Within r2SCAN+rVV10, non-crystalline Si<sub>0.52</sub>La<sub>0.35</sub>Al<sub>0.13</sub>O<sub>1.76</sub> (remark: a learned potential made the glass) is found to have a vibrational entropy at 300 K of 2.15 k_B per atom and a ZPE of 85.5 meV per atom.
tetragonal SrPt<sub>2</sub>GaGe in P4/nmm, tetragonal was studied in r2SCAN, where its E<sub>hull</sub> equals 0.0 meV per atom, its atomization energy per atom equals 4.87 eV atom⁻¹, its electronic density of states at the Fermi level N(E<sub>F</sub>) equals 0.54 per eV per atom, its bare Sommerfeld coefficient equals 6.35 mJ/(mol K²), its D<sub>calc</sub> equals 10.45 g cm⁻³ and its formation enthalpy with spin-orbit coupling equals -0.873 eV atom⁻¹.
trigonal Ba<sub>7</sub>Al<sub>13</sub> in P-3m1, trigonal was studied in r2SCAN, where its E<sub>hull</sub> equals 30 meV per atom, its atomization energy per atom equals 3.32 eV atom⁻¹, its electronic density of states at the Fermi level N(E<sub>F</sub>) equals 0.37 per eV per atom, its bare Sommerfeld coefficient equals 17.4 mJ/(mol K²) and its D<sub>calc</sub> equals 3.99 g cm⁻³. Experiment gives it a density of 3.87 g/cm³ (single crystal, measured density).
Within r2SCAN+U, tetragonal CoMnCrO<sub>4</sub> in P4<sub>1</sub>22, tetragonal is found to have a vibrational entropy S<sub>vib</sub> at T = 50 K of 3.5 J/(mol K), a vibrational entropy S<sub>vib</sub> at T = 100 K of 20.3 J/(mol K), a vibrational entropy S<sub>vib</sub> at T = 200 K of 68.6 J/(mol K), a vibrational entropy S<sub>vib</sub> at T = 298 K of 114.1 J/(mol K), a vibrational entropy S<sub>vib</sub> at T = 600 K of 218.4 J/(mol K) and a vibrational entropy S<sub>vib</sub> at T = 1000 K of 303.1 J/(mol K).
Within PBEsol+DMFT, tetragonal ordered FeS<sub>0.25</sub>Te<sub>0.75</sub> in P4mm, tetragonal ((001) biaxial strain, ε = +1.5%) is found to have a γ of 15.136 mJ/(mol K²).
monoclinic Zr<sub>2</sub>Se<sub>3</sub> in P2<sub>1</sub>/m, monoclinic was studied in r2SCAN, where its E<sub>hull</sub> equals 25 meV per atom, its atomization energy per atom equals 5.36 eV atom⁻¹, its electronic density of states at the Fermi level N(E<sub>F</sub>) equals 0.12 per eV per atom, its bare Sommerfeld coefficient equals 1.40 mJ/(mol K²) and its D<sub>calc</sub> equals 5.79 g cm⁻³.
Within r2SCAN, monoclinic ScAs<sub>3</sub>O<sub>9</sub> in Cc, monoclinic is found to have a vibrational entropy S<sub>vib</sub> at T = 50 K of 22 J/(mol K), a vibrational entropy S<sub>vib</sub> at T = 100 K of 70 J/(mol K), a vibrational entropy S<sub>vib</sub> at T = 200 K of 170 J/(mol K), a vibrational entropy S<sub>vib</sub> at T = 298 K of 254 J/(mol K), a vibrational entropy S<sub>vib</sub> at T = 600 K of 438 J/(mol K) and a vibrational entropy S<sub>vib</sub> at T = 1000 K of 593 J/(mol K).
Within PBEsol+DMFT, hexagonal Sr<sub>2</sub>CoAuP<sub>2</sub> in P-6m2, hexagonal is found to have a γ of 21.900 mJ/(mol K²).
Within r2SCAN, orthorhombic Mg<sub>3</sub>Au<sub>2</sub>Al in Immm, orthorhombic is found to have an E<sub>hull</sub> of 83 meV per atom, an atomization energy per atom of 3.03 eV atom⁻¹, an electronic density of states at the Fermi level N(E<sub>F</sub>) of 0.29 per eV per atom, a bare Sommerfeld coefficient of 4.14 mJ/(mol K²), a D<sub>calc</sub> of 7.15 g cm⁻³ and a formation enthalpy with spin-orbit coupling of -0.450 eV atom⁻¹.
A (100) slab of tetragonal YNbSn in P4/nmm, tetragonal (t<sub>film</sub> = 4.2 Å) was studied in PBEsol+DMFT, where its γ equals 12.081 mJ/(mol K²).
Within r2SCAN, orthorhombic Sc<sub>2</sub>Pt<sub>4</sub>Si<sub>3</sub> in Cmce, orthorhombic is found to have an E<sub>hull</sub> of 74 meV per atom, an atomization energy per atom of 6.06 eV atom⁻¹, an electronic density of states at the Fermi level N(E<sub>F</sub>) of 0.31 per eV per atom, a bare Sommerfeld coefficient of 6.48 mJ/(mol K²), a D<sub>calc</sub> of 11.19 g cm⁻³ and a formation enthalpy with spin-orbit coupling of -1.069 eV atom⁻¹.
tetragonal BaYIn in P4/nmm, tetragonal was studied in r2SCAN, where its E<sub>hull</sub> equals 10 meV per atom, its atomization energy per atom equals 3.33 eV atom⁻¹, its electronic density of states at the Fermi level N(E<sub>F</sub>) equals 0.23 per eV per atom, its bare Sommerfeld coefficient equals 1.65 mJ/(mol K²) and its D<sub>calc</sub> equals 4.86 g cm⁻³.
orthorhombic V<sub>12</sub>NiSi<sub>3</sub> in Pmmm, orthorhombic was studied in r2SCAN, where its E<sub>hull</sub> equals 8 meV per atom, its atomization energy per atom equals 5.09 eV atom⁻¹, its electronic density of states at the Fermi level N(E<sub>F</sub>) equals 1.05 per eV per atom, its bare Sommerfeld coefficient equals 39.5 mJ/(mol K²) and its D<sub>calc</sub> equals 6.16 g cm⁻³.
rhombohedral nickel selenide (NiSe) in R-3m, rhombohedral was studied in r2SCAN+rVV10, where its E<sub>hull</sub> equals 65 meV per atom, its atomization energy per atom equals 4.10 eV atom⁻¹, its electronic density of states at the Fermi level N(E<sub>F</sub>) equals 0.74 per eV per atom, its bare Sommerfeld coefficient equals 3.50 mJ/(mol K²) and its D<sub>calc</sub> equals 6.45 g cm⁻³. When NiSe (phase not stated) is measured, the cohesive energy is 728 kJ/mol (heats of formation) and the density is 7.2 g/cm³ (300 K).
TiMoGe in Pnma was studied in r2SCAN, where its E<sub>hull</sub> equals 0.0 meV per atom, its atomization energy per atom equals 5.24 eV atom⁻¹, its electronic density of states at the Fermi level N(E<sub>F</sub>) equals 0.45 per eV per atom, its bare Sommerfeld coefficient equals 3.21 mJ/(mol K²) and its D<sub>calc</sub> equals 7.60 g cm⁻³.
Within r2SCAN, Zr4BTe4 in C2/m is found to have an E<sub>hull</sub> of 9 meV per atom, an atomization energy per atom of 5.28 eV atom⁻¹, an electronic density of states at the Fermi level N(E<sub>F</sub>) of 0.28 per eV per atom, a bare Sommerfeld coefficient of 6.03 mJ/(mol K²), a D<sub>calc</sub> of 6.62 g cm⁻³ and a formation enthalpy with spin-orbit coupling of -1.045 eV atom⁻¹.